First-principles data

Crystal & Space group & System & Theory & Result \\
\hline
C$_6$H$_{16}$Al$_2$Cl$_4$N$_2$ & P$\bar{1}$, No. 2 & - & HSE06+D3 & d$_{max}$ from Cl to its first coordination shell 2.114 Å \\
K2HfCl2I4 & C2/m & -2.4% uniaxial strain along [001] & r2SCAN meta-GGA & d$_{max}$ from Cl to its first coordination shell 2.429 Å; average transverse strain 0.740 % \\